First-principles data

NbTaSn2Te4 [P-6m2, hexagonal] by r2SCAN+rVV10 => interband ε2 (3 eV) 12, interband ε2 (5 eV) 11
V2CS2 [R-3m, rhombohedral] by r2SCAN+rVV10 => interband ε2 (3 eV) 13, interband ε2 (5 eV) 8.9
CuPt3Ca3As4 [Pmmm, orthorhombic] by r2SCAN => interband ε2 (0.5 eV) 42, interband ε2 (0.75 eV) 18, interband ε2 (1 eV) 13, interband ε2 (1.25 eV) 24, interband ε2 (1.5 eV) 17, interband ε2 (2 eV) 11
Pd7Zr [I4/mmm, tetragonal] by r2SCAN => interband ε2 (0.5 eV) 49, interband ε2 (0.75 eV) 33, interband ε2 (1 eV) 40, interband ε2 (1.25 eV) 38, interband ε2 (1.5 eV) 34, interband ε2 (2 eV) 32
Zr3Te4 [P6_3/m, hexagonal] by r2SCAN+rVV10 => interband ε2 (0.5 eV) 39, interband ε2 (0.75 eV) 31, interband ε2 (1 eV) 32, interband ε2 (1.25 eV) 11, interband ε2 (1.5 eV) 8.5, interband ε2 (2 eV) 9.9
InCuPd2 [Pmmn, orthorhombic] by r2SCAN => interband ε2 (0.5 eV) 29, interband ε2 (0.75 eV) 15, interband ε2 (1 eV) 10, interband ε2 (1.25 eV) 9.3, interband ε2 (1.5 eV) 11, interband ε2 (2 eV) 11
ScZrPd14 [P4/mmm] by r2SCAN => interband ε2 (0.5 eV) 93, interband ε2 (0.75 eV) 54, interband ε2 (1 eV) 40, interband ε2 (1.25 eV) 28, interband ε2 (1.5 eV) 20, interband ε2 (2 eV) 24
K2Sc2Sb2O [I4/mmm] by r2SCAN+rVV10 => interband ε2 (0.5 eV) 4.8, interband ε2 (0.75 eV) 3.4, interband ε2 (1 eV) 3.3, interband ε2 (1.25 eV) 5.1, interband ε2 (1.5 eV) 4.6, interband ε2 (2 eV) 5.4
Sn2Ga2Ca3 [Immm, orthorhombic] by r2SCAN => interband ε2 (3 eV) 14, interband ε2 (5 eV) 6.3
SrRhPd2B [P4/mmm] by r2SCAN => interband ε2 (3 eV) 9.9, interband ε2 (5 eV) 4.3
RuZr6Si2 [P-62m, hexagonal] by r2SCAN => interband ε2 (3 eV) 16, interband ε2 (5 eV) 11
Cu3Rh2Y [P6/mmm, hexagonal] by r2SCAN => interband ε2 (0.5 eV) 93, interband ε2 (0.75 eV) 54, interband ε2 (1 eV) 33, interband ε2 (1.25 eV) 28, interband ε2 (1.5 eV) 28, interband ε2 (2 eV) 20
ZrGa2 [Imma] by r2SCAN => interband ε2 (3 eV) 19, interband ε2 (5 eV) 14
AgMg5 [R32, rhombohedral] by r2SCAN => interband ε2 (0.5 eV) 49, interband ε2 (0.75 eV) 21, interband ε2 (1 eV) 36, interband ε2 (1.25 eV) 98, interband ε2 (1.5 eV) 58, interband ε2 (2 eV) 15
GaCd2Pt [P6_3/mmc, hexagonal] by r2SCAN => interband ε2 (0.5 eV) 16, interband ε2 (0.75 eV) 18, interband ε2 (1 eV) 8.8, interband ε2 (1.25 eV) 5.9, interband ε2 (1.5 eV) 12, interband ε2 (2 eV) 24
Co3U2Si [P6_3/mmc, hexagonal] by r2SCAN => interband ε2 (0.5 eV) 55, interband ε2 (0.75 eV) 45, interband ε2 (1 eV) 50, interband ε2 (1.25 eV) 46, interband ε2 (1.5 eV) 42, interband ε2 (2 eV) 38
Zr4Ti3 [P63/m] by r2SCAN => interband ε2 (3 eV) 16, interband ε2 (5 eV) 6.4
ZnPtRuHf [F-43m, cubic] by r2SCAN => interband ε2 (0.5 eV) 56, interband ε2 (0.75 eV) 53, interband ε2 (1 eV) 43, interband ε2 (1.25 eV) 39, interband ε2 (1.5 eV) 31, interband ε2 (2 eV) 14
ZnBa2N [Pnma, orthorhombic] by r2SCAN+rVV10 => interband ε2 (0.5 eV) 21, interband ε2 (0.75 eV) 15, interband ε2 (1 eV) 10, interband ε2 (1.25 eV) 6.5, interband ε2 (1.5 eV) 4.8, interband ε2 (2 eV) 6.5
Al8YSr3 [R3m, rhombohedral] by r2SCAN => interband ε2 (3 eV) 12, interband ε2 (5 eV) 5.3
Rh2In2O7 [Fd-3m, cubic] by r2SCAN => interband ε2 (0.5 eV) 20, interband ε2 (0.75 eV) 6.1, interband ε2 (1 eV) 3.5, interband ε2 (1.25 eV) 0.45, interband ε2 (1.5 eV) 0.60, interband ε2 (2 eV) 1.3
LaInSb2 [P4/mmm] by r2SCAN+rVV10 => interband ε2 (0.5 eV) 109, interband ε2 (0.75 eV) 49, interband ε2 (1 eV) 37, interband ε2 (1.25 eV) 20, interband ε2 (1.5 eV) 12, interband ε2 (2 eV) 11
SnAlV4 [Cmmm, orthorhombic] by r2SCAN => interband ε2 (3 eV) 24, interband ε2 (5 eV) 8.8
GaZn4Pt3La2 [P-4m2, tetragonal] by r2SCAN => interband ε2 (3 eV) 12, interband ε2 (5 eV) 6.0